Computed values

crystal	space group	method	difference between the highest and the lowest plasma frequency [eV]
CaTe$_{2}$Br	Cmcm, orthorhombic	r2SCAN+rVV10	7.92
MgTaCO	P4/nmm	r2SCAN+rVV10	5.99